Simulation summary

Formula & Space group & Theory & Remark & Total spin moment [μB per formula unit] \\
\hline
Rh2CoNi & C2/m & LDA & another spin order may be lower & 2.86 \\
YAuF₆ & Cmme & r2SCAN & - & 0.00 \\